- Mn8SeTe7 in P3m1, on the lattice of Zn8SeTe7: PBEsol+DMFT largest lasting moment of a d shell in the paramagnet 4.779 μB, largest instantaneous moment of a d shell 4.802 μB
- P6$_3$/mmc Mg (0001)/P-6m2 NbN (10-10) stack, coincidence cell 3: r²SCAN+rVV10 work of separation 1.84 J/m², shortest distance across 2.05 Å, contact potential -1.73 eV
- natrite (Na$_2$CO$_3$), (110) surface, a half layer of Na termination above O, from the bulk band edges: r2SCAN surface electron affinity -0.4 eV
- Pm-3m BaNbO$_3$ (100)/P4/mmm TiAlN$_2$ (001) [rock salt (100)] stack: r²SCAN+rVV10 work of separation 3.97 J/m², shortest distance across 2.08 Å, contact potential 0.941 eV
- Li3Pd4Al in Im-3m, (310) surface: PBEsol surface energy 1.6 J/m2
- Y$_3$SbO$_7$ in P-1, #2, at 600 K: r2SCAN cubic forces at classical thermal displacements percent of harmonic 19, four phonon percent of heat carrying phonons scattering 17, tunnelling percent of conductivity 31
- GaIn$_2$Pt$_2$PdZr$_3$ in Amm2, #38: r2SCAN (remark: metallic, and in good metals electrons carry most of the heat) bulk over shear modulus 2.23, longitudinal sound speed 4.77 km/s, transverse sound speed 2.53 km/s, mean sound speed 2.83 km/s, Debye temperature 316 K, minimum lattice thermal conductivity 0.77 W/(m K)
- Pt$_4$Pd$_2$La$_2$Si in I4/mmm, #139: r2SCAN plasma frequency 3.23 eV, rms Fermi velocity 4.11 ×10⁵ m/s, resistivity times mean free path 21.9 ×10⁻¹⁶ Ω m², lowest plasma frequency 2.97 eV, highest plasma frequency 3.36 eV, resistivity times mean free path along best axis 20.4 ×10⁻¹⁶ Ω m²